First-principles data

In$_{4}$La$_{3}$Ge (I4/mcm, tetragonal), dilute-limit Ga incorporation by r²SCAN (remark: it replaces Ge) → ΔH$_{soln}$ (at solute saturation) 0.16 eV, solute relaxation volume 2.6 Å³ per solute atom
alpha-MoSi$_{2}$, dilute-limit Mn incorporation by r²SCAN (remark: it replaces Mo) → ΔH$_{soln}$ (at solute saturation) 0.64 eV, solute relaxation volume -4.4 Å³ per solute atom, impurity magnetic moment 1.3 Bohr magnetons
η-Sn$_{4}$Au (Ccce, orthorhombic), dilute-limit Ta incorporation by r²SCAN (remark: it replaces Au) → ΔH$_{soln}$ (at solute saturation) 1.07 eV, solute relaxation volume -1.6 Å³ per solute atom
Cu$_{3}$Ni (Pm-3m, cubic), dilute-limit Si incorporation by r²SCAN (remark: it replaces Cu) → ΔH$_{soln}$ (at solute saturation) 0.23 eV, solute relaxation volume 0.1 Å³ per solute atom